BiGa2S4 [#126], temperature: 300, grain: 20, mass of: Bi, mass: 121.8 / Boltzmann equation in r2SCAN+rVV10, with Bi's mass set to 121.8 / average lattice thermal conductivity at 300 K for a grain size of 20 nm (BTE, r2SCAN, atomic mass of one element modified): 1.68 W/m-K